Q: What does r2SCAN, quasi-harmonic to first order, at constant pressure, with the electrons' part, if any give for cristobalite-type boron arsenate (BAsO4)?
A: The r2SCAN-calculated heat capacity Cp at 300 K is 87.6 J/(mol K).